First-principles data

r²SCAN+rVV10 with HSE06 band edges gives a F dopant on a Se site in orthorhombic diantimony triselenide (site 4c at 0.24 0.25 0.23, in the growth that favours it most) (remark: The perfect crystal gains by a distortion that a defect or a carrier set off in another calculation, so it is probably unstable at 0 K, and these numbers are for the undistorted form) a formation energy with Fermi level at valence band top (charge +1) of 0.30 eV, a formation energy with Fermi level at valence band top (charge 0) of 1.05 eV and a formation energy with Fermi level at valence band top (charge -1) of 1.40 eV. HSE06 with spin–orbit coupling predicts that holes in the valence band of CsNa2Be6(BO3)5 (C2) (remark: The holes are so heavy that they may hop rather than move in bands, which the calculation assumes) has a highest power factor over relaxation time (300 K) of 4.6 ×10¹⁰ W/(m K² s), a highest power factor over relaxation time (600 K) of 6.3 ×10¹⁰ W/(m K² s) and a highest power factor over relaxation time (900 K) of 6.4 ×10¹⁰ W/(m K² s). r2SCAN gives Hf2Ni2Ir2ZnAl (P-4m2) a quadrupole coupling size (Zn) of 0.366 MHz, a highest NQR line (Zn) of 0.110 MHz and a field gradient Vzz (Al) of -0.01 ×10²¹ V/m². r2SCAN gives Sr3TiIrO7 (I4mm) an elastic constant (C11) of 289 GPa, an elastic constant (C12) of 115 GPa, an elastic constant (C13) of 82.7 GPa, an elastic constant (C33) of 283 GPa, an elastic constant (C44) of 70.4 GPa and an elastic constant (C66) of 77.1 GPa. r2SCAN predicts that the (10-12) face of HfTiB4 (P6/mmm) has a surface energy of 3.13 J/m2. r2SCAN predicts that V12CrGa3 (Pmmm) has a formation energy of -0.18 eV/atom. r²SCAN with spin–orbit coupling predicts that TiMn3Pt12 (P4/mmm) has a spin magnetisation of 0.68 T. r2SCAN predicts that HfZrAl2 (P4/mmm) has a field gradient Vzz (Hf) of 9.66 ×10²¹ V/m², a field gradient's asymmetry (Hf) of 0.00, a quadrupole coupling size (Hf) of 787 MHz, a highest NQR line (Hf) of 169 MHz, a field gradient Vzz (Zr) of 3.47 ×10²¹ V/m² and a field gradient's asymmetry (Zr) of 0.00.